crystal  space group  system  functional  remark  result
CaGeIn₄O₈  R3m  -  AM05  -  directionally averaged hole effective mass (harmonic mean) 2.282 m_0
alpha-OPb  P4/nmm  +4.5% shear strain between [100] and [001]  rVV10  -  directionally averaged hole effective mass (harmonic mean) 3.077 m_0; E_strain 2.295 meV/atom; shear component of the stress tensor 0.784 GPa
HgS₇Zn₆  R3m  -  GGA-PBEsol  -  directionally averaged hole effective mass (harmonic mean) 0.510 m_0
Al₅GaN₅Sb  R3  -  SG4  -  directionally averaged hole effective mass (harmonic mean) 0.839 m_0
ordered Mg₀.₂₅Cd₀.₇₅Se₀.₇₅S₀.₂₅  R3m  -  r2SCAN+D3(BJ)-ATM  -  directionally averaged hole effective mass (harmonic mean) 0.364 m_0; highest Gamma-point phonon wavenumber of the calculated cell 324.2 cm⁻¹; mixing enthalpy with respect to P4̄3m MgCd₃S₄ and P4̄3m MgCd₃Se₄ 4.089 meV/atom
ordered ZnCl₁.₅Br₀.₅  Pmm2  -  rVV10  doubtful  directionally averaged hole effective mass (harmonic mean) 1.403 m_0
Ag₂F₆U  P6̄2m  -  PBEsol+U  doubtful  directionally averaged hole effective mass (harmonic mean) 8.633 m_0
ordered LiZnAs₀.₂₅P₀.₇₅  Cm  -  GGA-PBEsol  -  directionally averaged hole effective mass (harmonic mean) 0.223 m_0; G_VRH 44.98 GPa; polycrystalline Young's modulus (Hill) 111.0 GPa; highest Gamma-point phonon wavenumber of the calculated cell 350.8 cm⁻¹; mixing enthalpy with respect to P63mc LiZnAs and P63mc LiZnP 3.226 meV/atom; Poisson's ratio from the Hill-averaged bulk and shear moduli 0.233